Calculated properties

GaBAs<sub>2</sub> (R3m, No. 160), ε<sub>biax</sub> = -0.75% in the (0001) plane by MACE-MPA-0+D3(BJ) (machine-learned potential) -> V/N 18 Å^3/atom
Nb<sub>3</sub>O<sub>7</sub>F (Cmm2, No. 35) by DFT-r2SCAN -> V/N 14 Å^3/atom